Crystal & Space group & Functional & Unit-cell volume [Å³] & Number of formula units Z \\
\hline
Ac₅HgCI & I4mm, No. 107 & r2SCAN & 575.5 & 2 \\